First-principles data

Ag2N2C2SO (Pm) by r²SCAN+D3(BJ) -> unit cell volume (8 atoms) 130.8 Å³, volume per atom 16.35 Å³
Sr3Rh4Pb4 (I4/mmm) by PBE -> unit cell volume (22 atoms) 577.9 Å³
SbSeCl (Pnma) by r²SCAN+rVV10 -> conventional cell volume 314.6 Å³, number of atoms in the cell 12, volume per atom 26.22 Å³
SrTa2O6 (P4/mmm) by revTPSS -> unit cell volume 125.2 Å³, number of formula units Z 1, volume per atom 13.91 Å³